Calculated properties

| Compound | Space group | Case | Theory | Remark | Workfunction [eV] |
|---|---|---|---|---|---|
| Cu$_2$SnBi | P$\bar{3}$m1 | (10$\bar{1}$0)-oriented surface, 11.0 Å slab | SOGGA | - | 4.16 |
| MgTaN2 | I41/amd | (101) surface, 7.7 Å film | MS-B86bl | doubtful | 2.28 |
| BaY2S3 | P-3m1 | (0001) surface, ending in half a plane of Ba over S | r²SCAN | - | 2.60 |
| Y6PdTe2 | Pnma | (101) surface, ending in Y over half a plane of Y, Pd, Y, Te and Y | r2SCAN+rVV10 | - | 3.19 |